Task: estimate the r2SCAN result for rhombohedral CrRbSe2 (R3m) (300 K).
Answer: κ_lat (a axis) 5.4 W/(m·K), κL along b 5.4 W/(m·K) and lattice thermal conductivity along the c axis 2.5 W/(m·K)

Task: estimate the r2SCAN result for hexagonal InRe (P6/mmm) (constrained to the MnIn lattice).
Answer: near-Fermi-level density of states (DOS, window half-width ≈ 0.2 eV) 0.403 states/eV per atom

Q: What does HSE06 give for monoclinic C6H6N4O (P21/c)?
A: The computed minimum vertical gap between the valence and conduction bands is 2.91 eV and the computed band gap with SOC is 2.91 eV.

Q: What does N12 give for monoclinic Ba2H2BrCl3 (Pm)?
A: The ω_max(Γ) of the simulation cell is 4417 cm-1 and the ΔE_mix vs. P2/m BaHBr2 and P2/m BaHCl2 is 7.062 meV/atom.